DFT results

DFT-r2SCAN run on Ni-Ga compound Ni₅Ga₃ in Cmmm, no. 65 finished: conventional cell volume = 184.0 Å³, number of atoms in the cell = 16
DFT-r2SCAN run on zinc tellurite in Pnma, no. 62 finished: conventional cell volume = 244.9 Å³, number of formula units Z = 4
PET-OMat-S (machine-learned potential) run on Ge₃Si₃N₈ in R3, no. 146 finished: conventional cell volume (hexagonal axes) = 448.4 Å³, number of formula units Z = 3, volume per atom = 10.68 Å³
DFT-r2SCAN run on NaHgSbTe₄ in I4̄, no. 82 finished: conventional cell volume = 566.9 Å³, number of formula units Z = 2
DFT-PBEsol run on Cd₁₂Ge₁₇B₈O₅₈ in P4̄, no. 81 finished: conventional cell volume (95 atoms) = 1054 Å³
DFT-HSE06 run on Ta3TiRh4 in I4/mmm finished: conventional cell volume (16 atoms) = 244.8 Å³
DFT-PBE run on indium metal in C2/m, no. 12 finished: conventional cell volume = 56.50 Å³, number of atoms in the cell = 2, volume per atom = 28.25 Å³
DFT-PBE run on Sn₂SSe in P4/mmm, no. 123 finished: conventional cell volume = 105.5 Å³, number of formula units Z = 1
r2SCAN+U run on Sr6MgFe2WO14 in C2 finished: conventional cell volume (Z = 6) = 1858 Å³, volume per atom = 12.90 Å³
DFT-PBEsol run on uranium copper carbide (UCuC₂) in P4/nmm, no. 129 finished: conventional cell volume (Z = 2) = 89.02 Å³
r2SCAN+rVV10 run on thallium neptunium chloride (Tl₃NpCl₆) in P2₁/c, no. 14 finished: conventional cell volume (Z = 2) = 628.4 Å³, volume per atom = 31.42 Å³
DFT-r2SCAN run on lutetium manganese iron oxide (Lu₂MnFeO₆) in P2₁/c, no. 14 finished: conventional cell volume = 217.8 Å³, number of atoms in the cell = 20
DFT-PBEsol run on Ba-Mg-Au compound Ba₂MgAu in P3m1, no. 156 finished: conventional cell volume = 165.1 Å³, number of atoms in the cell = 4
DFT-r2SCAN run on NbNiZn in Pmma finished: conventional cell volume (6 atoms) = 83.46 Å³
DFT-r2SCAN run on KNaPH in P3m1, no. 156 finished: conventional cell volume = 92.25 Å³, number of atoms in the cell = 4
DFT-PBEsol run on Y₃Sb₂Te in P3̄m1, no. 164 finished: conventional cell volume = 171.2 Å³, number of atoms in the cell = 6
vdW-DF-cx run on Ti-Ru compound Ti₂Ru in I4/mmm, no. 139 finished: conventional cell volume (6 atoms) = 89.01 Å³, volume per atom = 14.84 Å³
DFT-PBEsol run on PtPdSi in Pm finished: conventional cell volume = 127.0 Å³, number of atoms in the cell = 9, volume per atom = 14.11 Å³
DFT-PBEsol run on Ni-In-Sn compound Ni₆InSn₅ in R32, no. 155 finished: conventional cell volume (hexagonal axes) = 604.7 Å³, number of formula units Z = 3
DFT-r2SCAN run on Y-Ni-Pd-Tl compound Y₃Ni₂PdTl₃ in P6̄2m, no. 189 finished: conventional cell volume = 189.5 Å³, number of formula units Z = 1
DFT-HSE06 run on V-Mo-Mn-Fe compound V₄Mo₂MnFe in Pmm2, no. 25 finished: conventional cell volume (8 atoms) = 102.6 Å³, volume per atom = 12.83 Å³
DFT-r2SCAN run on lithium nickelate in P2₁/c, no. 14 finished: conventional cell volume = 66.72 Å³, number of atoms in the cell = 8
DFT-PBEsol run on Ba2SH2 in I4/mmm finished: conventional cell volume = 217.6 Å³, number of atoms in the cell = 10
r2SCAN+rVV10 run on PtGeTe in P213 finished: conventional cell volume = 246.6 Å³, number of formula units Z = 4